We ran MACE-MPA-0 (machine-learned potential) on Ru2LaSiP (Fmm2, #42) and found that its cell volume V (20 atoms) is 348.1 Å³ and its volume per atom is 17.41 Å³.
We ran DFT-PBEsol on MoTi3N2 (Imm2, #44) and found that its cell volume V is 146.1 Å³ and its number of formula units Z is 2.
We ran DFT-r2SCAN on ZnCuNi2 (P4/mmm, #123) and found that its cell volume V is 90.16 Å³ and its number of formula units Z is 2.
We ran PET-OMat-S (machine-learned potential) on Ir4Al2InSn3 (Pm) and found that its cell volume V is 186.9 Å³ and its number of atoms in the cell is 10.
We ran DFT-r2SCAN on TiTeO4 (Pna21, #33) and found that its cell volume V (24 atoms) is 289.0 Å³ and its volume per atom is 12.04 Å³.
When Zr2RhCu (P21/m) is calculated with DFT-r2SCAN, the cell volume V (Z = 2) is 143.0 Å³.
When MoZr3C2N2 (P-6m2, #187) is calculated with r²SCAN-L, the cell volume V is 94.40 Å³ and the number of atoms in the cell is 8.
We ran DFT-PBEsol on Ta3Be2 (P4/mbm) and found that its cell volume V (Z = 2) is 138.3 Å³.
When BaAuSn (P63/mmc) is calculated with DFT-HSE06, the cell volume V (6 atoms) is 195.3 Å³.
We ran DFT-r2SCAN on Al3Tc4 (I4/mmm, #139) and found that its cell volume V (14 atoms) is 195.3 Å³ and its volume per atom is 13.95 Å³.
When Pd3Sr2GeSb4 (P-4m2, #115) is calculated with DFT-r2SCAN, the cell volume V is 242.7 Å³ and the number of atoms in the cell is 10.
We ran DFT-r2SCAN on ordered NaSe0.75S0.25 (P3m1, #156) and found that its cell volume V is 195.4 Å³, its number of atoms in the cell is 8 and its volume per atom is 24.43 Å³.
We ran DFT-r2SCAN on GaScBiO4 (R-3m, #166) and found that its cell volume V (hexagonal axes, Z = 6) is 558.2 Å³.
We ran PET-OMat-S (machine-learned potential) on Au2AgCa3PSb2 (Amm2, #38) and found that its cell volume V is 423.3 Å³ and its number of formula units Z is 2.
We ran PET-MAD-S 1.6 (machine-learned potential) on Nb10Ge7 (P-31m) and found that its cell volume V is 285.8 Å³ and its number of formula units Z is 1.
When CdMgSSe (Pmm2) is calculated with MACE-MPA-0 (machine-learned potential), the cell volume V is 106.7 Å³ and the number of formula units Z is 1.